When beta-yttrium pyrosilicate is calculated with HSE06+BSE, the Eb (lowest direct exciton) is 0.660 eV and the index of refraction n at a wavelength of 589 nm accounting for electron-hole attraction is 1.810. In experiments on Y2Si2O7 (phase not stated), the refractive index is 1.744 (at 589 nm, greatest principal value).
When NiHfS3 (space group R3c) is calculated with r²SCAN+rVV10, the net magnetization is 0.00 μ_B/atom.
We ran SevenNet-l3i5 (machine-learned potential) on Co2NiGe2 (space group R3m) (uniaxial [11-20] strain of +1.6%) (remark: without LO-TO splitting) and found that its highest-frequency Γ mode without LO–TO splitting is 264 cm^-1.
When BaCaAu10 (space group Pmmm) is calculated with r2SCAN, the real part of the dielectric constant at a wavelength of 633 nm is -4.5 and the imaginary part of the dielectric constant at a wavelength of 633 nm is 12.
We ran PBEsol on In3Al2NSb4 (space group R3m) and found that its volume per atom is 28.2 A^3/atom.
When the Ge_Al defect in amorphous LaAlO3 (arithmetic mean over sites) is calculated with r2SCAN (remark: the same calculation in HSE06 failed its lab check; a learned potential made the glass), the trap level Et − Ev (+1/0) is 3.55 eV, the trap level Et − Ev (0/−1) is 1.93 eV and the trap level Et − Ev (+1/−1) is 2.74 eV.
When amorphous titanium hafnium magnesium oxide (Ti0.53Hf0.27Mg0.2O1.8) is calculated with r²SCAN+rVV10 (remark: a learned potential made the glass), the mass density is 5.459 g/cm³, the Young modulus is 126.571 GPa, the cation coordination number (mean) is 5.767, the average bond length d_avg is 2.014 Å and the energy of formation is -3.378 eV per atom.
We ran HSE06+SOC on n-type conduction in BaZnPb (space group P63/mmc) and found that its S at carrier concentration 1e+18 cm⁻³ and T = 600 K is -39 μV K⁻¹, its S at carrier concentration 1e+19 cm⁻³ and T = 600 K is -40 μV K⁻¹, its S at carrier concentration 1e+20 cm⁻³ and T = 600 K is -49 μV K⁻¹ and its S at carrier concentration 1e+21 cm⁻³ and T = 600 K is -76 μV K⁻¹.
We ran the study of doping limits (r²SCAN, against HSE06's band edges) on Sr4Cu2O7 (space group P21/c) and found that its E_pin(p-type) − E_VBM is 0.84 eV and its n-type doping limit below the conduction band minimum is -0.72 eV.
When SrReN3 (space group C2/c) is calculated with r²SCAN+rVV10, the bulk modulus K is 69 GPa.
When Mg2In8Ga (space group P4/mmm) is calculated with r2SCAN, the C11 is 53.7 GPa, the C12 is 40.8 GPa, the C13 is 37.7 GPa, the C33 is 60.8 GPa, the C44 is 3.4 GPa and the C66 is 10.7 GPa.
When LaZrSe3 (space group Cmcm) is calculated with r²SCAN+rVV10, the C44 is 23.7 GPa, the C55 is 46.1 GPa and the C66 is 59.3 GPa.
We ran r²SCAN+rVV10 on tetragonal TiSb2 (101) covered by trigonal TiTe2 (0001) and found that its ideal work of separation (W_sep) is 0.645 J/m², its shortest film–substrate distance is 2.87 Å and its contact potential difference (CPD) is 0.737 eV.
When Bi2FeF8 (space group C2/m) is calculated with r²SCAN+U and HSE06, the highest polar LO phonon frequency is 583 cm^-1.
We ran r²SCAN+rVV10 on SrGa2Se2S2 (space group Cccm) (at 600 K) and found that its cubic anharmonic force as a percentage of the harmonic force at classical thermal displacements is 26, its percentage share of four-phonon interactions in the scattering of heat-conducting phonons is 12 and its percentage of κ_lat carried by phonon coherences is 10.
When CrSi3 (space group C2/m) is calculated with r2SCAN, the net magnetization is 0.00 μ_B/atom.
When the F_S defect in Ag3NbSe2S2 (space group Cmm2) is calculated with r²SCAN+rVV10 with HSE06 band edges, the zero-phonon line for hole capture in charge state 0 is 1.19 eV, the relaxation energy for hole capture in charge state 0 is 0.43 eV, the average phonon energy for hole capture in charge state 0 is 25 meV, the S (Huang–Rhys, lower bound) for h⁺ capture at q = 0 is 16.9, the classical barrier for nonradiative hole capture in charge state 0 is 0.34 eV and the vertical emission energy for radiative hole capture by the 0 state is 0.76 eV.
When Sr2CaPd (space group Pnma) is calculated with r2SCAN, the Sr 4d contribution to N(EF) in states per eV per Sr atom is 0.61, the Ca 3d contribution to N(EF) in states per eV per Ca atom is 0.41 and the Pd 4d contribution to N(EF) in states per eV per Pd atom is 0.074.
We ran r2SCAN on ZnNi2Si2 (space group I4/mmm) and found that its E_form is -0.09 eV per atom.
We ran HSEsol on D022 VNi3 (space group I4/mmm) and found that its lowest Γ-point phonon frequency excluding acoustic modes (imaginary reported as negative) is 209.4 cm^-1.
We ran r²SCAN+U on Li4Cr3Sn2V3O16 (space group P1) and found that its E_form is -2.34 eV per atom.
When BiMgCrO5 (space group P21/c) is calculated with r²SCAN+U, the average QTAIM atomic volume of Bi is 20.1 Å³, the average QTAIM atomic volume of Mg is 4.8 Å³, the average QTAIM atomic volume of Cr is 7.7 Å³ and the average QTAIM atomic volume of O is 15.6 Å³.
When Li8Ta2O9 (space group P-1) is calculated with HSE06, the calculated band gap is 5.59 eV.
When RbLu2CuSe3S (space group Cmcm) is calculated with r2SCAN, the E_form is -1.72 eV per atom.
When P-421m BaSe3(100) on P63mc CdS(0001)A is calculated with r²SCAN+rVV10 with HSE06 band edges, the Ev(BaSe3) - Ev(CdS) is 0.165 eV and the Ec(BaSe3) - Ec(CdS) is -0.168 eV.
We ran r²SCAN+rVV10 shifted to the HSE06 gap on Cs3Na2Cl5 (space group Immm) and found that its absorption threshold for vertical transitions at α = 1 μm⁻¹ is 6.39 eV, its calculated absorption onset energy minus bandgap is 0.14 eV, its absorption threshold for vertical transitions at α = 10 μm⁻¹ is 7.17 eV, its 589 nm absorption coefficient due to k-conserving transitions is 0.00 per μm and its limiting efficiency of a 0.5-micrometre-thick solar cell based on the direct absorption spectrum is 0.0 %.
We ran TPSS on SrYNO (space group P4/mmm) and found that its calculated direct gap Eg,dir is 0.659 eV.
We ran r²SCAN with HSE06 band edges on Ta2AlC on top of SiGe (001) (remark: this method failed its lab check) and found that its n-SBH is 0.56 eV and its p-SBH is 0.48 eV.
We ran r²SCAN+rVV10 on Ru4Te7Se (space group R3) and found that its volume per atom is 21.5 A^3/atom.
When SrPdP (space group I41md) (-1.5% uniaxial deformation along [100], cell otherwise fixed) is calculated with MS2, the calculated band gap is 0.00 eV.
When BiInAl2Se6 (space group C2/c) is calculated with r²SCAN+rVV10 shifted to the HSE06 gap, the refractive index at 589 nm at 16° to the c axis is 3.27, the refractive index at 589 nm for light polarized along b is 3.36 and the refractive index at 589 nm for light polarized at 27° to a is 3.69.
We ran r²SCAN+rVV10 on Sn3SbAs (space group R-3m) and found that its net magnetization is 0.00 μ_B/atom.